Simulation summary

Ga2IrNiRh4 in P4/mmm
functional: r2SCAN with spin–orbit coupling
MCA constant: 1.16 MJ/m³
magnetocrystalline anisotropy (MCA): 0.78 meV per magnetic atom

BrI2V in Amm2
functional: r2SCAN with spin–orbit coupling
MCA constant: 0.71 MJ/m³
magnetocrystalline anisotropy (MCA): 0.60 meV per magnetic atom

MnSb2O4 in P42/mbc
functional: r2SCAN with spin–orbit coupling
MCA constant: -0.25 MJ/m³
magnetocrystalline anisotropy (MCA): -0.18 meV per magnetic atom

C6H4FeN3O4S in P-1
functional: r2SCAN with spin–orbit coupling
MCA constant: 0.039 MJ/m³
magnetocrystalline anisotropy (MCA): 0.054 meV per magnetic atom